Simulation summary

| Formula | Theory | Remark | Result |
|---|---|---|---|
| amorphous As–Te (39 at.% As and 61 at.% Te) | r2SCAN+rVV10 | a learned potential made the glass | average Z*(As) 0.91 e; average Z*(Te) -0.58 e |
| amorphous Y₂O₃-Al₂O₃-SiO₂ (22 mol% Al₂O₃ and 12.2 mol% Y₂O₃, balance SiO₂) | r2SCAN+rVV10 | a learned potential made the glass | average Z*(Al) 2.74 e; average Z*(O) -1.78 e; average Z*(Si) 3.20 e; average Z*(Y) 3.59 e |
| amorphous Ge–Se (42 at.% Ge and 58 at.% Se) | r2SCAN+rVV10 | a learned potential made the glass | average Z*(Ge) 2.26 e; average Z*(Se) -1.64 e |
| amorphous Si53Al24B18Zr5 oxynitride with 22% N | r2SCAN+rVV10 | a learned potential made the glass | average Z*(Al) 2.73 e; average Z*(B) 2.10 e; average Z*(N) -2.07 e; average Z*(O) -1.76 e; average Z*(Si) 3.19 e; average Z*(Zr) 4.36 e |
| amorphous As23S77 | r2SCAN+rVV10 | a learned potential made the glass | average Z*(As) 1.71 e; average Z*(S) -0.52 e |
| amorphous Hf-Al-Zr-O-N (cation ratio Hf:Al:Zr = 49:29:22, N/(N+O) = 0.45) | r2SCAN+rVV10 | a learned potential made the glass | average Z*(Al) 2.85 e; average Z*(Hf) 4.72 e; average Z*(N) -3.10 e; average Z*(O) -2.54 e; average Z*(Zr) 4.91 e |
| amorphous aluminum titanium oxide (Ti/(Al+Ti) = 0.22) | r2SCAN+rVV10 | a learned potential made the glass | average Z*(Al) 2.93 e; average Z*(O) -2.00 e; average Z*(Ti) 4.24 e |
| amorphous SrTaZrOx (Sr:Ta:Zr = 39:31:30) | r2SCAN+rVV10 | a learned potential made the glass | average Z*(O) -2.32 e; average Z*(Sr) 2.59 e; average Z*(Ta) 5.35 e; average Z*(Zr) 4.75 e |
| amorphous Al76Ta24 oxide | r2SCAN+rVV10 | a learned potential made the glass | average Z*(Al) 2.94 e; average Z*(O) -1.99 e; average Z*(Ta) 5.18 e |
| amorphous Si-B-O-N (cation ratio Si:B = 53:47, N/(N+O) = 0.46) | r2SCAN+rVV10 | a learned potential made the glass | average Z*(B) 2.11 e; average Z*(N) -2.02 e; average Z*(O) -1.74 e; average Z*(Si) 3.22 e |
| amorphous Sn-doped In₂O₃ (15 cation % Sn) | r2SCAN+rVV10 | a learned potential made the glass | average Z*(In) 3.29 e; average Z*(O) -2.16 e; average Z*(Sn) 4.02 e |
| amorphous Si-La-Al-O-N (cation ratio Si:La:Al = 60:24:16, N/(N+O) = 0.59) | r2SCAN+rVV10 | a learned potential made the glass | average Z*(Al) 2.70 e; average Z*(La) 4.05 e; average Z*(N) -2.51 e; average Z*(O) -2.16 e; average Z*(Si) 3.15 e |
| amorphous HfSiBaTiOx (Hf:Si:Ba:Ti = 50:24:15:11) | r2SCAN+rVV10 | a learned potential made the glass | average Z*(Ba) 2.81 e; average Z*(Hf) 4.74 e; average Z*(O) -2.21 e; average Z*(Si) 3.45 e; average Z*(Ti) 4.38 e |
| amorphous Ge–Se–S (29 at.% Ge, 46 at.% Se and 25 at.% S) | r2SCAN+rVV10 | a learned potential made the glass | average Z*(Ge) 2.43 e; average Z*(S) -1.26 e; average Z*(Se) -0.82 e |
| amorphous Mg39Al35Si26 oxide | r2SCAN+rVV10 | a learned potential made the glass | average Z*(Al) 2.67 e; average Z*(Mg) 2.03 e; average Z*(O) -1.75 e; average Z*(Si) 3.05 e |
| amorphous Si₀.₅₈₅C₀.₄₁₅:H (35 at.% H, mass density 2.136 g cm⁻³) | r2SCAN+rVV10 | a learned potential made the glass; the alloy has partly unmixed | average Z*(C) -2.40 e; average Z*(H) -0.48 e; average Z*(Si) 2.14 e |